Simulation summary

| formula | space group | case | theory | remark | result |
|---|---|---|---|---|---|
| Ag5Sb | P-62m | - | r²SCAN | - | nearest-neighbour spacing d(Ag–Ag) 2.92 angstrom; first-neighbor distance r(Ag–Sb) 2.97 angstrom |
| CrF4Mg | No. 15 | 600 K | r2SCAN+U | - | median velocity of phonons carrying heat along the best-conducting direction 2.2 km s⁻¹; median heat-carrier lifetime in the most thermally conductive direction 1.5 ps |
| CuGa4Rh3 | No. 139 | - | r²SCAN | - | enthalpy of formation -0.53 eV atom⁻¹ |
| TmZn3P3 | P63/mmc | - | HSE | 4f levels left out | calculated direct gap Eg^dir 2.06 eV |
| Bi6CaSr | No. 123 | Cd_Bi (next to 8 Bi and 4 Sr), on 1 of 24 sublattice sites | r²SCAN | doubtful | density of electronic states g(E) within roughly 0.4 eV on either side of the Fermi level 0.498 states/eV per atom |
| Ga5Nb2Zn | No. 65 | - | HSE | - | frequency of the lowest Γ-point optical mode (negative values denote imaginary frequencies) 85.35 1/cm |
| Ca3O9Sc4 | No. 12 | - | HSE | - | B (HSE06) 152 GPa; modulus of rigidity from HSE06 82 GPa; Young's modulus E from the HSE06 hybrid functional 208 GPa |
| Hf2ScZr | No. 44 | - | r²SCAN | - | mean Bader effective charge QB of Sc 1.17 e; mean Bader effective charge QB of Hf -0.54 e; mean Bader effective charge QB of Zr -0.10 e |
| ZrMoGa | Imma | - | r²SCAN | - | atomic volume 17.6 A^3/atom |
| tetragonal Ba3TiS5(001) with a rock-salt NdS(100) overlayer | - | - | r2SCAN+rVV10 | this method failed a lab check: work of separation | ideal work of separation (W_sep) 0.64 J m⁻² |
| Ag7CoF12 | No. 2 | - | r2SCAN+U | - | enthalpy of formation -1.43 eV atom⁻¹ |
| MgYZn10 | No. 47 | - | r²SCAN | - | enthalpy of formation -0.20 eV atom⁻¹ |
| SSb4Te2 | No. 166 | - | vdW-DF-cx | - | calculated band gap Eg 0.00 eV |
| MnNp3S6 | No. 36 | - | r²SCAN | - | energy above the convex hull 33 meV per atom; cohesive energy of the solid 5.28 eV atom⁻¹; crystallographic density Dx 6.66 g/cc; spin-orbit-corrected formation energy per atom -1.831 eV atom⁻¹ |
| AsBa4OSb | No. 107 | - | r2SCAN+rVV10 and r2SCAN | - | average energy of the polar longitudinal-optic modes 21 meV |
| PdPt2Sc4 | No. 139 | - | GGA-PBEsol | - | atomic volume 18.3 A^3/atom |
| W3Al–a-Al2O3 interface | - | - | r2SCAN with HSE06 band edges | a learned potential made the glass; doubtful | hole injection barrier 4.546 eV |
| BiF4Fr2H2K | No. 139 | - | GGA-PBEsol | - | frequency of the lowest Γ-point optical mode (negative values denote imaginary frequencies) -51.30 1/cm; mean electronic dielectric constant ε∞ 3.156; n∞ (orientational average) 1.777; optical birefringence (extraordinary minus ordinary) 0.202 |
| InP2Pd7Sb2 | No. 139 | - | r²SCAN | - | imaginary part of the dielectric constant due to interband transitions at 0.5 eV 67; imaginary part of the dielectric constant due to interband transitions at 0.75 eV 44; imaginary part of the dielectric constant due to interband transitions at 1 eV 42; imaginary part of the dielectric constant due to interband transitions at 1.25 eV 42; imaginary part of the dielectric constant due to interband transitions at 1.5 eV 41; imaginary part of the dielectric constant due to interband transitions at 2 eV 22 |
| Al5CoCu3Ni | No. 99 | (110) facet, thickness t = 6.2 Å | PBEsol+SOC | doubtful: it includes the strain energy of another functional's geometry | surface energy per unit area 1.52 J m⁻² |
| AlBr6KMg | No. 163 | - | r2SCAN+rVV10 | - | first-neighbor distance r(Al–Br) 2.51 angstrom; first-neighbor distance r(Mg–Br) 2.66 angstrom; first-neighbor distance r(K–Br) 3.21 angstrom |
| CuGe2Sc2 | No. 127 | - | r²SCAN | - | magnitude of the Cu quadrupole coupling constant 7.64 MHz; frequency of the uppermost Cu NQR line 3.82 MHz; EFG Vzz (Ge) -10.7 ×10²¹ V/m²; germanium electric field gradient (EFG) asymmetry parameter 0.24; magnitude of the Ge quadrupole coupling constant 50.6 MHz; frequency of the uppermost Ge NQR line 8.40 MHz |
| Te4TiZr | No. 10 | (001) facet, terminated by 2 Te over ZrTi | r2SCAN+rVV10 | - | out-of-plane displacement of outer tellurium atoms (positive away from the slab centre) 0.02 angstrom |
| GeMn2V | No. 123 | biaxial ε∥ = +1.2%, (100) plane | MACE-MPA-0 (machine-learned potential) | - | atomic volume 12.4 A^3/atom |